First-principles data

Task: estimate the r2SCAN with HSE06 band edges result for an O(i) center in clinoenstatite (MgO3Si) (remark: further charges may be stable).
Answer: zero phonon line (electron capture at charge -1) 3.50 eV and emission width at 300 K (electron capture at charge -1) 0.90 eV

Q: What does r2SCAN+rVV10 give for non-crystalline Te-Sb-Se-Ge (30 at.% Sb, 19 at.% Se and 17 at.% Ge, balance Te) (remark: a learned potential made the glass)?
A: The electronic dielectric constant is 17.7 and the static dielectric constant is 45.1.

Task: estimate the PET-OMat-S (machine-learned potential) result for YScCu4 (space group C2/m).
Answer: lowest optical phonon at the zone centre (negative if imaginary) 88.01 cm⁻¹

Task: estimate the DFT-r2SCAN result for Fe4Pd5Pt4 (space group I4/m).
Answer: nearest neighbours (Fe–Pd) 2.62 Å and nearest neighbours (Fe–Pt) 2.62 Å

Task: estimate the CHGNet 0.3.0+D3(BJ) (machine-learned potential) result for CS2 (space group Pbcn) (at p = 1.5 GPa) (remark: doubtful: it relaxed to a cell whose proportions differ from the given one's by over 8%).
Answer: volume 22.7 Å³ per atom

Q: What does r2SCAN + spin-orbit coupling give for holes in AgCu3In4Te8 (space group P1) (remark: The undoped crystal's own electrons and holes change the coefficient by 10 μV/K or more up to 10¹⁸ per cm³ at 600 K and up to 10¹⁹ at 900 K, and the second set's often at heavier doping and lower temperature too. Those values, of which some even have their sign reversed, hang on the gap, and on giving electrons and holes the same relaxation time. r2SCAN usually makes a gap too narrow. HSE06 gives these bands a gap of 0.75 eV)?
A: The Seebeck coefficient at 300 K (doping 1e+18 per cm³) is 445 μV/K, the Seebeck coefficient at 300 K (doping 1e+19 per cm³) is 252 μV/K, the Seebeck coefficient at 300 K (doping 1e+20 per cm³) is 96 μV/K and the Seebeck coefficient at 300 K (doping 1e+21 per cm³) is 24 μV/K.

Task: estimate the DFT-r2SCAN result for AgAuCr2Se4 (space group P-6m2).
Answer: field gradient Vzz (Ag) -20.8 ×10²¹ V/m², field gradient's asymmetry (Ag) 0.00, field gradient Vzz (Cr) 1.28 ×10²¹ V/m², field gradient's asymmetry (Cr) 0.00, quadrupole coupling size (Cr) 4.65 MHz and highest NQR line (Cr) 2.32 MHz

Task: estimate the r2SCAN+rVV10 result for a (100)-oriented ordered Ba0.5Ca0.5Sb2 surface (space group Pm) (Ba termination above Sb and, on the other side, Ca termination above Sb).
Answer: mean surface energy 0.66 J/m² and mean tensile surface stress averaged over directions 0.4 N/m